Simulation summary

tetragonal Ga2ZnCu4Ti (space group P4/mmm) by r2SCAN meta-GGA -> unsigned quadrupole coupling constant (QCC) of Cu 5.37 MHz, maximum copper nuclear quadrupole resonance (NQR) frequency 2.74 MHz, principal component of the electric field gradient at the zinc site 2.46 ×10²¹ V/m², Zn-site field-gradient asymmetry parameter 0.00, unsigned quadrupole coupling constant (QCC) of Zn 7.25 MHz, maximum zinc nuclear quadrupole resonance (NQR) frequency 2.17 MHz
monoclinic Al6Ga4Pb3GeO20 (space group C2/m), temperature: 300 by Boltzmann equation in PET-MAD, on a structure that the potential relaxed and DFT didn't -> Tr(κ_L)/3 at 300 K (BTE, ML interatomic potential) 1.69 W m-1 K-1, lattice contribution to the thermal conductivity at 300 K, maximum over all directions (Boltzmann transport, machine-learnt potential) 1.76 W m-1 K-1, LTC in the most thermally resistive direction at 300 K from the phonon Boltzmann equation with MLIP force constants 1.58 W m-1 K-1, highest-to-lowest directional ratio of lattice thermal conductivity κ_l at 300 K obtained by solving the BTE with a machine learning potential (MLP) 1.11, mean phonon thermal conductivity κ_ph at 300 K for isotopically pure material (Boltzmann transport, machine-learned force field) 1.70 W m-1 K-1, average fractional linewidth Γ/ω at T = 300 K from the phonon BTE with an ML potential 2.40 %
P4/mmm TiAl(101) on R3c BiAlO3(11-20) by r2SCAN+rVV10 with HSE06 band edges (remark: this method failed a lab check: a barrier's change between two metals on one substrate) -> p-type Schottky barrier 2.86 eV
8H-SiC (space group P63mc), Al on C's site, site 2b at 1/3 2/3 0.22 by r2SCAN with HSE06 band edges (remark: further charges may be stable) -> ZPL energy for hole capture by the -1 charge state 1.96 eV, mean phonon energy of the q → q + 1 hole-capture transition with q = -1 91 meV
ZnBr2 (space group P-3m1) by BEEF-vdW -> formation energy per atom -0.98 eV/atom [experimental value: ZnBr2 (I41/acd): formation enthalpy = -328.7 kJ/mol (298 K)]
GdBiO3 (space group R-3), at 300 K by r2SCAN meta-GGA -> median MFP of heat-carrying phonons 25 nm, median group speed of heat-conducting phonon modes 2.0 km s⁻¹, median lifetime of the phonons responsible for heat conduction 13 ps
RbKGe2H6 (space group Pm) by DFT (PBEsol) -> V/N 17.0 Å3/atom
monoclinic BaTe4O9 (space group C2/c), vacancy on the Ba sublattice (VBa) by r2SCAN with HSE06 band edges (remark: further charges may be stable) -> (0/2−) CTL above the VBM 1.10 eV, (0/2−) CTL below the CBM 3.20 eV
MgZnSe2 (space group I-42d) by SevenNet-0 (machine-learned potential) -> formation energy per atom -0.98 eV/atom
stibnite (diantimony trisulfide) by HSE06 + SOC -> Seebeck tensor component S_aa at 900 K without doping 282 uV/K, undoped b-axis Seebeck coefficient at 900 K -700 uV/K
monoclinic SrSc2O4 (strontium scandate) (space group P2_1/m) by r2SCAN meta-GGA (remark: doubtful) -> reciprocal of the direction-averaged inverse hole effective mass 1.103 m_0
orthorhombic Tl5Rh6Ta (space group Cmmm) by r2SCAN meta-GGA -> ρ_calc 14.41 g/cm3, energy above the convex hull of competing phases 189 meV/atom, E_coh per atom 4.29 eV/atom, N(E_F) 0.45 per eV per atom
orthorhombic Rb5H4Cl (space group Immm) by SOGGA -> CBM effective mass 0.57 m_0
Zn3Mo2O9 (space group P21/m) by r2SCAN meta-GGA -> surface V_O formation energy 3.98 eV
Ni5MnO4(BO3)2 (space group Pmc21) by r2SCAN+U -> μ_0M_s 0.35 T, spin polarization at the Fermi level 100 %
monoclinic SrMnSe2O6 (space group P2_1/c) by HSE06 hybrid DFT -> largest magnitude of the magnetisation integrated over one Mn-centred atomic sphere 4.20 μ_B
orthorhombic Pt3Rh3Co2 (space group Pmmm) by r2SCAN + SOC -> orbital magnetic moment of cobalt with spins along the b axis 0.074 μ_B, orbital moment per Co atom (M ∥ a) 0.066 μ_B
hexagonal V5Ta (space group P6_3/mmc) by r2SCAN meta-GGA -> interband imaginary permittivity ε″ at 3 eV 20, interband imaginary permittivity ε″ at 5 eV 14
monoclinic LuYO4 (space group Cm), at 600 K by r2SCAN meta-GGA -> frequency at 50% cumulative lattice thermal conductivity 77 cm⁻¹, frequency at 90% cumulative lattice thermal conductivity 194 cm⁻¹
amorphous Hf0.73Nb0.17La0.1Ox by r2SCAN+rVV10 (remark: a learned potential made the glass) -> harmonic lattice specific heat C_V at 100 K 0.129 J/(g K), harmonic lattice specific heat C_V at 150 K 0.190 J/(g K), harmonic lattice specific heat C_V at 200 K 0.238 J/(g K), harmonic lattice specific heat C_V at 250 K 0.273 J/(g K), harmonic lattice specific heat C_V at 300 K 0.299 J/(g K), harmonic lattice specific heat C_V at 400 K 0.333 J/(g K)
triclinic W2ZnLi2O8 (space group P-1), at 600 K by r2SCAN meta-GGA -> median MFP of heat-carrying phonons 5.6 nm, median group speed of heat-conducting phonon modes 2.7 km s⁻¹, median lifetime of the phonons responsible for heat conduction 2.2 ps
SiC(110) [F-43m] with a CsO(011) overlayer by r2SCAN+rVV10 -> W_sep 0.47 J m⁻², minimum atom–atom distance between film and substrate 3.28 Å, interface dipole -3.10 eV
tetragonal Rb2CuFeC6N6 (space group I4/mmm) by r2SCAN shifted to the HSE06 gap -> direct absorption onset at α = 1 μm⁻¹ 5.88 eV, calculated offset of the absorption onset above the band gap 2.23 eV, direct absorption onset at α = 10 μm⁻¹ 5.97 eV, direct optical absorption coefficient α at λ = 589 nm 0.00 per μm, maximum theoretical PV efficiency for a 0.5-micrometer-thick absorber (direct absorption only) 0.0 %
tetragonal ordered Cd0.75Zn0.25Te (space group I-42m), neutral vacancy on the Cd sublattice (VCd), site 4d at 0 0.5 0.25, Cd-rich by r2SCAN+rVV10 -> formation energy without structural relaxation 3.12 eV, change in total magnetic moment 0.0 μ_B